{"compound": "inverse perovskite SnCa3O", "system": "neutral point defect V_{O}, at the O-rich extreme", "method": "r2SCAN", "change in total magnetic moment [Bohr magnetons]": 0.0}